Computed values

At the DFT-r2SCAN level, Ta5Mn (Cmmm) shows a theoretical electronic band gap E$_g$ with SOC included of 0.00 eV.

At the r2SCAN+rVV10 level, LaTe2 (P4/nmm) shows a theoretical electronic band gap E$_g$ with SOC included of 0.00 eV.